ordered ScTe0.5Se0.5 [P-6m2] (+4.5% strain applied along the [0001] axis) was studied in DFT (PBEsol), where its resistivity times mean free path, ρλ (in the basal plane) equals 16.97 10⁻¹⁶ Ω m², its resistivity times mean free path, ρλ (along c) equals 15.07 10⁻¹⁶ Ω m², its energy relative to the unstrained cell equals 10.70 meV/atom and its uniaxial stress, positive in tension equals 3.012 GPa.